formula	symmetry	method	remark	result
MnFe3Co2Rh2	Pn-3m	r2SCAN meta-GGA	-	magnetic moment 18.62 μB/formula unit
SrFe2As2	I4/mmm	B3LYP	in its own antiferromagnetic order	magnetic moment 0.00 μB per formula unit
LaSc(BH4)6	R32	r2SCANh	-	magnetic moment per formula unit 0.00 μB
BAsO4	C2221	r2SCAN meta-GGA	-	net magnetic moment 0.00 μB/formula unit
Co5Ga3	Cmmm	optB88-vdW	-	magnetic moment 4.10 μB/formula unit
Ga8Ta7VF48	P1	r2SCAN meta-GGA	-	net magnetic moment 2.00 μB/formula unit
Ba5SrPt4	C2/m	r2SCAN meta-GGA	-	total magnetic moment per formula unit 0.6 μB
Cu2HgSiS4	I-4	r2SCAN+rVV10	-	total magnetic moment per formula unit 0.00 μB